Calculated properties

Ti3Nb (Amm2, no. 38) was studied in DFT (r2SCAN), where its volume of the conventional unit cell equals 139.4 Å³, its number of atoms in the cell equals 8 and its volume per atom equals 17.43 Å³.